Simulation summary

Compound	Space group	System	Functional	Remark	Work function φ [eV]
MnFe2Ge2	Pmma	(100) surface, ending in half a plane of MnFe over FeGe2	r²SCAN	-	3.9
tetragonal tungsten phosphide (WP)	I4₁md, no. 109	(110) surface plane	r²SCAN	-	4.7
orthorhombic dicobalt silicide(013) surface	-	top layer Co₂Si, then Co₂Si	r²SCAN	-	4.8
hexagonal barium antimonide (Ba₅Sb₃)	P6₃/mcm, no. 193	(0001) surface plane	r²SCAN	-	1.4
tetragonal intermetallic Co₂AgCu(100) surface	I4/mmm, no. 139	film 3.6 angstroms in thickness	HSE	doubtful	4.2
rhombohedral intermetallic SrCu₂Be(112̄6) surface	R3̄m, no. 166	-	r²SCAN	-	3.0
V2PtSi2	P4/mbm	(100) surface, 9.3 Å film	r²SCAN	-	4.1
ZrGa2-type TiAl₂(131) surface	-	-	r²SCAN	-	4.5
NiIrO4	Cmmm	(110) surface, ending in half a plane of Ni over O	r²SCAN	-	5.2
orthorhombic strontium magnesium silicide (SrMgSi₂)	Pnma, no. 62	(100) surface plane, top layer Si, then Sr	r²SCAN	-	3.9
TiPdSi	Pnma	(101) surface	r²SCAN	-	4.0
shandite Co₃In₂S₂(0001) surface	-	top layer S, then Co₃In	r²SCAN	-	5.2